Within OFR2, RhNiMgIn (space group Pmmm) is found to have a D(E) averaged from about 0.4 eV below to about 0.4 eV above E_F of 0.358 states/eV per atom.

Within HSE12, YbRu2P2 (space group I4/mmm) is found to have a D(E) averaged from about 0.4 eV below to about 0.4 eV above E_F of 0.232 states/eV per atom.

Within vdW-DF2, TaWNb2Si4P4 (space group I4mm) is found to have a D(E) averaged from about 0.4 eV below to about 0.4 eV above E_F of 0.269 states/eV per atom.

W at the Nb position (WNb) in PdNb2S6 (space group C2/m) (on 1 of 6 sublattice sites) was studied in HISS, where its D(E) averaged from about 0.4 eV below to about 0.4 eV above E_F equals 0.108 states/eV per atom.